Computed values

compound, symmetry, method, result
AgH4Li3S4, "P2, No. 3", HSE06, unit cell volume 197.4 Å³; number of atoms in the cell 12
B2CLuNi2, "I4/mmm, No. 139", MS2, unit cell volume 123.4 Å³; number of atoms in the cell 12
Ag2CaS4Si, "I222, No. 23", optB88-vdW, unit cell volume (Z = 2) 346.4 Å³
perovskite KMgF3, Pm-3m, AM05, unit cell volume 64.90 Å³; number of atoms in the cell 5
CsHf2I9, "P2/c, No. 13", r²SCAN+rVV10, unit cell volume 993.1 Å³; number of atoms in the cell 24; volume per atom 41.38 Å³
MoNbSSe3, "P3m1, No. 156", HSE06+D3(BJ), unit cell volume 113.9 Å³; number of formula units Z 1
ZrWO5, P-1, r²SCAN+rVV10, unit cell volume (Z = 2) 169.4 Å³
hexagonal TeZn, "P63mc, No. 186", r2SCAN, unit cell volume (4 atoms) 113.4 Å³
cubic Ag2O, Pn-3m, LDA, unit cell volume 101.1 Å³; number of atoms in the cell 6; volume per atom 16.85 Å³
Ca2LaZn2, Cmcm, r2SCAN, unit cell volume (20 atoms) 570.8 Å³
SnPbS2, R-3m, PBEsol, unit cell volume (hexagonal axes) 296.2 Å³; number of atoms in the cell 12
C3Ta2Ti, "I4/mmm, No. 139", PET-OMat-S (machine-learned potential), unit cell volume (12 atoms) 131.1 Å³